Calculated properties

Crystal & Space group & Theory & Result \\
\hline
La$_{17}$Cu$_6$CmO$_{36}$ & C2/m & r²SCAN+U & volume of the conventional unit cell 1777 Å³; number of atoms in the cell 120 \\
NaCl-type SrSe & - & DFT (PBEsol) & unit cell volume 238.8 Å³; number of formula units Z 4 \\